First-principles data

formula	symmetry	system	method	remark	result
hexagonal indium telluride (InTe)	P$\bar{6}$m2, no. 187	at 300 K	r²SCAN+rVV10	-	κ$_{L}$ along a in a single 100 nm grain 3.8 W m-1 K-1; b-axis κ$_{ph}$ within one 100 nm crystallite 3.8 W m-1 K-1; intragranular κ$_{lat}$ along the c axis (grain size 100 nm) 0.60 W m-1 K-1
a-Er$_{2}$Hf$_{2}$O$_{7}$/GaN heterojunction	-	-	r²SCAN with hybrid band edges	a learned potential made the glass; 4f levels left out	valence band discontinuity ΔE$_{v}$ (positive if higher in GaN) 1.176 eV